At the r2SCAN meta-GGA level, BaSn5 in P6/mmm shows a unit cell volume of 182.4 Å³, a number of atoms in the cell of 6 and a volume per atom of 30.40 Å³.
According to r2SCAN meta-GGA, Y2Au2Sn in P42/mnm has a unit-cell volume (20 atoms) of 466.6 Å³.
According to MS1, Ti2CSb in R-3m has a cell volume V (hexagonal axes, Z = 3) of 181.6 Å³.
At the r2SCAN+rVV10 level, Sn6Nb5Se16 in C2 shows a volume of the unit cell (54 atoms) of 1306 Å³.
According to TM, VTaSi in P4/nmm has a volume of the unit cell of 92.08 Å³ and a number of formula units Z of 2.
According to DFT-LDA, SrNb2Ir2 in I4/mmm has a cell volume V (10 atoms) of 203.5 Å³.
At the r2SCAN+SOC level, V2AuC in R-3m shows a volume of the unit cell (hexagonal axes) of 148.3 Å³ and a number of atoms in the cell of 12.
According to r2SCAN meta-GGA, LiRuSc2 in Fm-3m has a unit-cell volume (16 atoms) of 277.2 Å³.
According to r2SCAN meta-GGA, Co4SiGe3 in Pm has a conventional cell volume (8 atoms) of 99.51 Å³ and a volume per atom of 12.44 Å³.
According to r2SCAN meta-GGA, HfNiSi2 in Pmn2_1 has a unit-cell volume (8 atoms) of 111.3 Å³.
At the r2SCAN+U level, Bi2CoMnO6 in P2_1/c shows a cell volume (20 atoms) of 236.4 Å³.
According to PET-OMat-S (machine-learned potential), In2GaB2P5 in R3m has a unit cell volume (hexagonal axes, Z = 3) of 568.1 Å³.
At the r2SCAN+U level, A-site-ordered perovskite HoCu3Mn4O12 shows a volume of the conventional unit cell of 381.2 Å³ and a number of formula units Z of 2.
At the BEEF-vdW level, MgO in R3m shows a unit cell volume (hexagonal axes, 30 atoms) of 368.4 Å³.
According to DFT (PBE), CsEuInTe3 in Cmcm has a conventional cell volume of 1036 Å³ and a number of atoms in the cell of 24.
According to MACE-MPA-0 (machine-learned potential), Ir3RhIn4 in I4/mmm has a unit-cell volume (16 atoms) of 273.1 Å³.